First-principles data

crystal	space group	case	theory	remark	result
Cd4PbTe5	Imm2	-	r2SCAN	-	V/N 38 Å^3/atom
ordered LiI0.25Br0.5Cl0.25	Pmn2_1	-	r²SCAN+rVV10	-	V/N 25 Å^3/atom
Al4Zn3LiCa2	P-4m2	-	MACE-MPA-0 (machine-learned potential)	-	c44 33.13 GPa; VRH Poisson's ratio 0.292; longitudinal acoustic velocity (polycrystalline average) 4.963 km/s; aggregate shear-wave velocity V_S 2.690 km/s; elastic Debye temperature θ_D 330.0 K
ScGeSbO6	P42nm	O vacancy, site 4c at 0.21 0.21 0.83, in the growth that favours it most	r²SCAN with HSE06 band edges	further charges may be stable	formation energy at the VBM for charge state +2 -2.21 eV; formation energy at the VBM for charge state +1 -0.22 eV; formation energy at the VBM for charge state 0 1.82 eV
TaLi3O4	P2/c	valence-band holes	r²SCAN + SOC	-	thermopower at 300 K for a doping level of 1e+18 cm⁻³ 721 μV/K; thermopower at 300 K for a doping level of 1e+19 cm⁻³ 523 μV/K; thermopower at 300 K for a doping level of 1e+20 cm⁻³ 325 μV/K; thermopower at 300 K for a doping level of 1e+21 cm⁻³ 139 μV/K
ordered Cd0.75Zn0.25Se0.5Te0.5	R3m	-	LDA	-	frequency of the lowest Γ-point optical mode (negative values denote imaginary frequencies) 26.89 cm-1
Pt4TiCa2Ge3	P-4m2	-	r2SCAN	-	reflectance at 450 nm 47 %; reflectance at 550 nm 51 %; reflectance at 633 nm 48 %; reflectance at 650 nm 47 %
Y3Pt8Cu	R3m	-	r2SCAN	-	worst-axis ρ_0λ 15.3 ×10⁻¹⁶ Ω m²
Sc2ZnF8	C2/m	-	HSE06	-	optical dielectric constant 2.34; n 1.53; Δn 0.075; below-gap reflectance 0.044; electronic dipole polarizability 9.81 Å³ per formula unit
GeSc2Se4	R3m	-	r2SCAN	doubtful: it includes the strain energy of another functional's geometry	ΔH_f -1.4 eV atom⁻¹
GaRhO3	Cmc21	-	HSE06	-	calculated minimum direct energy gap 3.30 eV; calculated fundamental gap including spin–orbit effects 3.20 eV
CuMg2Ca	P4/nmm	-	r2SCAN	-	V/N 23 Å^3/atom
Y5BaO8	Pmn2_1	-	r2SCAN	-	incompressibility 130 GPa
MnRb3Ge2Br9	P-3m1	-	r²SCAN+U+rVV10	-	energy above the ground-state hull 33 meV/atom; calculated density 4.09 g/cc
LaPt5 on Ge(001)	-	-	r²SCAN with HSE06 band edges	this method failed its lab check	n-type Schottky barrier 0.65 eV; p-type Schottky barrier 0.00 eV
Zn5PtPd2	I4/mmm	-	r2SCAN	-	incompressibility 151 GPa
ordered LiBa0.5Sr0.5As0.5P0.5	P3m1	-	HSE06	-	calculated energy band gap 1.6 eV
Mg3Ga2	P4/mbm	-	r2SCAN	-	worst-axis ρ_0λ 15.2 ×10⁻¹⁶ Ω m²
Al4CuCa3	Pmmn	-	r2SCAN	-	worst-axis ρ_0λ 136 ×10⁻¹⁶ Ω m²
MgSrAs2O7	P2_1/c	-	HSE06	-	total magnetic moment per atom 0.0 Bohr magnetons per atom
Sb/4H-SiC(000-1)	-	-	r2SCAN	-	interfacial energy 1.50 J m-2
CsNa3P4O12·4H2O	Imm2	-	r2SCAN	-	C44 13.2 GPa; C55 17.2 GPa; C66 19.8 GPa
Ag3SiP7	P2_1/m	-	r²SCAN + SOC	The undoped crystal's own electrons and holes change the coefficient by 10 μV/K or more up to 10¹⁸ per cm³ at 600 K and up to 10¹⁹ at 900 K, and the second set's often at heavier doping and lower temperature too. Those values hang on the gap, and on giving electrons and holes the same relaxation time. r2SCAN usually makes a gap too narrow. HSE06 gives these bands a gap of 0.96 eV	thermoelectric power of the undoped crystal at 300 K with density-of-states scattering -525 μV/K; thermoelectric power of the undoped crystal at 600 K with density-of-states scattering -196 μV/K; thermoelectric power of the undoped crystal at 900 K with density-of-states scattering -94 μV/K
Ta6CrC3S6	C2/m	-	r2SCAN	-	electron occupation of the 3d subshell per chromium atom 4.8; normalized first moment of the occupied Cr 3d projected density of states about E_F -2.97 eV; electron occupation of the 5d subshell per tantalum atom 3.8; electron occupation of the 2p subshell per carbon atom 3.4; normalized first moment of the occupied C 2p projected density of states about E_F -5.25 eV; electron occupation of the 3p subshell per sulfur atom 4.5
Np2InRb3S6	C2/m	-	r²SCAN+rVV10	-	electron effective mass along b 0.23 m_0; a-axis electron effective mass 0.23 m_0
W14Na5O44	P-1	-	r²SCAN+U	-	V/N 13 Å^3/atom
MgIn2B2O6	P-1	-	r2SCAN	-	C11 290 GPa; C12 79.2 GPa; C13 76.0 GPa; C22 174 GPa; C23 54.7 GPa; C33 93.5 GPa
Nd2O2Te	I4/mmm	calcium-for-neodymium substitution (CaNd)	a hydrogen-like model (on r²SCAN's band mass)	a hydrogen-like estimate; 4f levels left out	depth of the impurity acceptor level above the top of the valence band 0.02 eV; deepest defect level measured from the nearest band edge 0.02 eV
Ta2FeSr3O9	C2/m	-	r²SCAN+U	-	electron occupation of the 3d subshell per iron atom 6.1; occupied Fe 3d band center relative to the valence band maximum -3.59 eV; electron occupation of the 5d subshell per tantalum atom 2.4; occupied Ta 5d band center relative to the valence band maximum -5.96 eV; electron occupation of the 2p subshell per oxygen atom 5.1; occupied O 2p band center relative to the valence band maximum -4.48 eV
InFeBa2O5	Imma	-	r²SCAN+U	-	largest local spin moment inside an integration sphere 3.65 μB; stabilization energy of the best altermagnetic state over the best competing magnetic state -0.5 meV per magnetic atom
CrB-type TiB	-	-	r2SCAN	-	average interband ε₂ between 800 and 2500 nm 14
a-Hf18.18N18.18O45.45Si18.18	-	platinum-for-silicon substitution (PtSi)	HSE06	this method failed its lab check in oxides; a learned potential made the glass	σ[ε(+1/0)] over sites, level referenced to the VBM 0.73 eV; σ[ε(0/-1)] over sites, level referenced to the VBM 0.84 eV; σ[ε(-1/-2)] over sites, level referenced to the VBM 0.40 eV; σ[ε(-2/-3)] over sites, level referenced to the VBM 0.65 eV; σ[ε(0/-2)] over sites, level referenced to the VBM 0.49 eV; σ[ε(-1/-3)] over sites, level referenced to the VBM 0.23 eV